Simulation summary

Calculations on MgNi2IrB (space group P4/mmm, No. 123) with DFT-r2SCAN yield a hull distance of 56 meV atom⁻¹, a cohesive energy of the solid of 5.20 eV atom⁻¹, a density of states at the Fermi energy of 0.10 per eV per atom, a bare electronic specific heat coefficient γ of 1.20 mJ/(mol K²), a density of 9.51 g/cc and a formation energy E_f calculated with spin–orbit coupling (SOC) of -0.322 eV atom⁻¹.
With DFT-r2SCAN, we obtain for CaMnRuGe2 (space group I-4m2, No. 119) a hull distance of 6 meV atom⁻¹, a cohesive energy of the solid of 4.41 eV atom⁻¹, a density of states at the Fermi energy of 0.41 per eV per atom, a bare electronic specific heat coefficient γ of 4.80 mJ/(mol K²) and a density of 6.33 g/cc.
With DFT-r2SCAN, we obtain for CaAg6Ga2 (space group P4/mmm, No. 123) a hull distance of 33 meV atom⁻¹, a cohesive energy of the solid of 2.94 eV atom⁻¹, a density of states at the Fermi energy of 0.33 per eV per atom, a bare electronic specific heat coefficient γ of 6.93 mJ/(mol K²) and a density of 8.05 g/cc.
Calculations on Ta5GeB2 (space group I4/mcm) with DFT-r2SCAN yield a heat capacity at 50 K and constant volume of 35.2 J/(mol K), a heat capacity at 100 K and constant volume of 95.2 J/(mol K), a heat capacity at 200 K and constant volume of 148.8 J/(mol K), a heat capacity at 298 K and constant volume of 171.2 J/(mol K), a heat capacity at 600 K and constant volume of 191.2 J/(mol K) and a heat capacity at 1000 K and constant volume of 196.8 J/(mol K).
Calculations on Mo2SbSe2 (space group P21/m, No. 11) with DFT-r2SCAN yield a hull distance of 46 meV atom⁻¹, a cohesive energy of the solid of 4.19 eV atom⁻¹, a density of states at the Fermi energy of 0.42 per eV per atom, a bare electronic specific heat coefficient γ of 4.95 mJ/(mol K²), a density of 7.72 g/cc and a formation energy E_f calculated with spin–orbit coupling (SOC) of -0.414 eV atom⁻¹.
Calculations on PtBi with DFT-r2SCAN yield a ΔV/V on formation from the elements of -11.74 %, a ΔHf of -53.60 kJ/mol, an energy relative to competing phases of -13.62 kJ/mol, a Young modulus of 88.800 GPa, a B of 118.7 GPa and a shear modulus of 32.3 GPa.
Calculations on LaRhIn (space group P-62m) with DFT-r2SCAN yield a heat capacity at 50 K and constant volume of 42.0 J/(mol K), a heat capacity at 100 K and constant volume of 63.3 J/(mol K), a heat capacity at 200 K and constant volume of 71.7 J/(mol K), a heat capacity at 298 K and constant volume of 73.2 J/(mol K), a heat capacity at 600 K and constant volume of 74.4 J/(mol K) and a heat capacity at 1000 K and constant volume of 74.7 J/(mol K).
With DFT-r2SCAN, we obtain for MnGaSe3 (space group Pnma, No. 62) a vibrational entropy S_vib at T = 50 K of 28.5 J/(mol K), a vibrational entropy S_vib at T = 100 K of 73.5 J/(mol K), a vibrational entropy S_vib at T = 200 K of 142.5 J/(mol K), a vibrational entropy S_vib at T = 298 K of 188.5 J/(mol K), a vibrational entropy S_vib at T = 600 K of 273.5 J/(mol K) and a vibrational entropy S_vib at T = 1000 K of 336.5 J/(mol K).
Calculations on fcc Co with PBEsol+DMFT yield a linear specific heat coefficient γ of 13.01 mJ/(mol K²). In the lab, Co (P63/mmc) shows a Sommerfeld coefficient of 4.73 mJ/(mol K²) (low-temperature specific heat).
Calculations on TlCu2GaS4 (space group I-42m, No. 121) with DFT-r2SCAN yield a hull distance of 26 meV atom⁻¹, a cohesive energy of the solid of 3.57 eV atom⁻¹, a density of states at the Fermi energy of 0.011 per eV per atom, a bare electronic specific heat coefficient γ of 0.24 mJ/(mol K²), a density of 5.40 g/cc and a formation energy E_f calculated with spin–orbit coupling (SOC) of -0.504 eV atom⁻¹.
Calculations on pyrochlore Y2Pt2O7 with DFT-r2SCAN yield a vibrational entropy S_vib at T = 50 K of 10 J/(mol K), a vibrational entropy S_vib at T = 100 K of 44 J/(mol K), a vibrational entropy S_vib at T = 200 K of 124 J/(mol K), a vibrational entropy S_vib at T = 298 K of 197 J/(mol K), a vibrational entropy S_vib at T = 600 K of 359 J/(mol K) and a vibrational entropy S_vib at T = 1000 K of 492 J/(mol K).
Calculations on CoSb with DFT-r2SCAN yield a ΔV/V on formation from the elements of -17.41 %, a ΔHf of -8.00 kJ/mol, an energy relative to competing phases of 11.24 kJ/mol, a Young modulus of 147.300 GPa, a B of 100.5 GPa and a shear modulus of 58.6 GPa.
Calculations on Sr5Bi3F (space group I4/mcm) with r²SCAN+rVV10 yield a vibrational entropy S_vib at T = 50 K of 82.8 J/(mol K), a vibrational entropy S_vib at T = 100 K of 190.8 J/(mol K), a vibrational entropy S_vib at T = 200 K of 328.5 J/(mol K), a vibrational entropy S_vib at T = 298 K of 414.9 J/(mol K), a vibrational entropy S_vib at T = 600 K of 569.7 J/(mol K) and a vibrational entropy S_vib at T = 1000 K of 684.0 J/(mol K).
With DFT-r2SCAN, we obtain for Heusler Ir2MnGa a hull distance of 0.0 meV atom⁻¹, a cohesive energy of the solid of 5.58 eV atom⁻¹, a density of states at the Fermi energy of 0.43 per eV per atom, a bare electronic specific heat coefficient γ of 4.08 mJ/(mol K²), a density of 15.25 g/cc and a formation energy E_f calculated with spin–orbit coupling (SOC) of -0.476 eV atom⁻¹.
Calculations on amorphous Zr70Ti30 oxide with r²SCAN+rVV10 (remark: a learned potential made the glass) yield a phonon entropy at room temperature of 2.16 k_B per atom and a zero-point energy of 70.4 meV atom⁻¹.
With r²SCAN+rVV10, we obtain for BaFe2Se3 (space group Pm) a heat capacity at 50 K and constant volume of 60.6 J/(mol K), a heat capacity at 100 K and constant volume of 103.8 J/(mol K), a heat capacity at 200 K and constant volume of 133.8 J/(mol K), a heat capacity at 298 K and constant volume of 142.2 J/(mol K), a heat capacity at 600 K and constant volume of 147.6 J/(mol K) and a heat capacity at 1000 K and constant volume of 148.8 J/(mol K).
With r²SCAN+U, we obtain for low-temperature NaTiSi2O6 pyroxene a heat capacity at 50 K and constant volume of 16 J/(mol K), a heat capacity at 100 K and constant volume of 59 J/(mol K), a heat capacity at 200 K and constant volume of 127 J/(mol K), a heat capacity at 298 K and constant volume of 166 J/(mol K), a heat capacity at 600 K and constant volume of 219 J/(mol K) and a heat capacity at 1000 K and constant volume of 237 J/(mol K).
With r²SCAN, harmonic, we obtain for K3Au7 (space group Cmmm, No. 65) a r2SCAN first phonon gap ω_top/ω_bottom (no gap = 1) of 1, a zero-point energy (r2SCAN) of 16.3 meV atom⁻¹ and a S_vib(298 K, r2SCAN) of 501 J/(mol K).
Calculations on SrCuBS4 (space group P42/mnm) with harmonic phonons in HSE06 (as a correction to r²SCAN's) yield a HSE06 vibrational entropy S_vib at 298 K of 191.8 J/(mol K), a lattice heat capacity at 298 K from HSE06 harmonic phonons of 144.9 J/(mol K), a HSE06 ratio of the top to the bottom of the first phonon gap (1 if gapless) of 1.06, an ω_max(Γ) (HSE06, no LO-TO splitting) of 759 1/cm, a HSE06 most negative phonon frequency (0 if no imaginary modes) of 0 1/cm and a minimum Γ-point optical mode frequency with the HSE06 hybrid functional (imaginary modes negative) of 46 1/cm.
With r²SCAN+U, we obtain for Cu3CrF8 (space group C2, No. 5) a hull distance of 98 meV atom⁻¹, a density of states at the Fermi energy of 0.20 per eV per atom, a bare electronic specific heat coefficient γ of 5.8 mJ/(mol K²) and a density of 4.23 g/cc.
Calculations on TlMo3Te3 (space group P63/m, No. 176) with r²SCAN+rVV10 yield a hull distance of 0.0 meV atom⁻¹, a cohesive energy of the solid of 4.32 eV atom⁻¹, a density of states at the Fermi energy of 0.06 per eV per atom, a bare electronic specific heat coefficient γ of 0.98 mJ/(mol K²), a density of 8.04 g/cc and a formation energy E_f calculated with spin–orbit coupling (SOC) of -0.312 eV atom⁻¹.
Calculations on Cu2HgO4 (space group I41/a) with DFT-r2SCAN yield a 300 K volume of 11.22 Å³ per atom, a density ρ at room temperature of 8.28 g/cc, a static bulk modulus B0 of 137 GPa, an inverse compressibility at 0 K of 133 GPa, an inverse compressibility at room temperature of 129 GPa and a Cp at room temperature of 137.2 J/(mol K).
Calculations on Y4PtCu3 (space group Pmm2, No. 25) with DFT-r2SCAN yield a hull distance of 8 meV atom⁻¹, a cohesive energy of the solid of 4.76 eV atom⁻¹, a density of states at the Fermi energy of 0.69 per eV per atom, a bare electronic specific heat coefficient γ of 12.96 mJ/(mol K²), a density of 7.08 g/cc and a formation energy E_f calculated with spin–orbit coupling (SOC) of -0.527 eV atom⁻¹.
With r²SCAN+rVV10, we obtain for amorphous Ti92Pb8 oxide (remark: a learned potential made the glass) a phonon entropy at room temperature of 2.16 k_B per atom and a zero-point energy of 72.9 meV atom⁻¹.
With DFT-r2SCAN, we obtain for IrPtAl2 (space group Cmmm, No. 65) a hull distance of 68 meV atom⁻¹, a cohesive energy of the solid of 6.00 eV atom⁻¹, a density of states at the Fermi energy of 0.21 per eV per atom, a bare electronic specific heat coefficient γ of 2.00 mJ/(mol K²), a density of 13.15 g/cc and a formation energy E_f calculated with spin–orbit coupling (SOC) of -0.975 eV atom⁻¹.
With DFT-r2SCAN, we obtain for ZrCrFe (space group Amm2, No. 38) a hull distance of 119 meV atom⁻¹, a cohesive energy of the solid of 4.59 eV atom⁻¹, a density of states at the Fermi energy of 0.75 per eV per atom, a bare electronic specific heat coefficient γ of 5.31 mJ/(mol K²) and a density of 7.11 g/cc.
With DFT-r2SCAN, we obtain for Fe5CuAl6 (space group Cmmm, No. 65) a hull distance of 21 meV atom⁻¹, a cohesive energy of the solid of 4.29 eV atom⁻¹, a density of states at the Fermi energy of 0.28 per eV per atom, a bare electronic specific heat coefficient γ of 7.8 mJ/(mol K²) and a density of 5.48 g/cc.
Calculations on non-crystalline Fe0.62Mo0.12B0.26 with DFT-r2SCAN (remark: a learned potential made the glass) yield a phonon entropy at room temperature of 2.86 k_B per atom and a zero-point energy of 52.6 meV atom⁻¹.
With DFT-r2SCAN, we obtain for SrCaPb (space group Pnma) a heat capacity at 50 K and constant volume of 40.8 J/(mol K), a heat capacity at 100 K and constant volume of 61.5 J/(mol K), a heat capacity at 200 K and constant volume of 71.1 J/(mol K), a heat capacity at 298 K and constant volume of 72.9 J/(mol K), a heat capacity at 600 K and constant volume of 74.4 J/(mol K) and a heat capacity at 1000 K and constant volume of 74.7 J/(mol K).
With DFT-r2SCAN, we obtain for MoRh2Al8 (space group Immm) a hull distance of 23 meV atom⁻¹, a cohesive energy of the solid of 4.73 eV atom⁻¹, a density of states at the Fermi energy of 0.15 per eV per atom, a bare electronic specific heat coefficient γ of 3.8 mJ/(mol K²) and a density of 5.20 g/cc.
Calculations on MgInGa (space group Amm2, No. 38) with DFT-r2SCAN yield a hull distance of 90 meV atom⁻¹, a cohesive energy of the solid of 2.37 eV atom⁻¹, a density of states at the Fermi energy of 0.37 per eV per atom, a bare electronic specific heat coefficient γ of 2.64 mJ/(mol K²) and a density of 5.50 g/cc.
With PBEsol+DMFT, we obtain for Nb2ZnC (space group P63/mmc, No. 194) ((10-10) biaxial strain, ε = +2%) a linear specific heat coefficient γ of 2.724 mJ/(mol K²).